{"formula": "RbSO2F", "sg": "Cm", "xc": "DFT (r2SCAN)", "cell volume (10 atoms) [Å³]": 179.2}
{"formula": "CsCoScSe3", "sg": "Cmcm", "xc": "r2SCAN+rVV10", "cell volume (24 atoms) [Å³]": 647.3, "volume per atom [Å³]": 26.97}
{"formula": "In3Ga3Sb5As", "sg": "P3m1", "xc": "DFT-PBEsol", "cell volume [Å³]": 366.1, "number of atoms in the cell": 12, "volume per atom [Å³]": 30.51}
{"formula": "F₆HgLiRb₂", "sg": "Fm3̄m, cubic", "xc": "SevenNet-0 (machine-learned potential)", "cell volume [Å³]": 650.4, "number of atoms in the cell": 40, "volume per atom [Å³]": 16.26}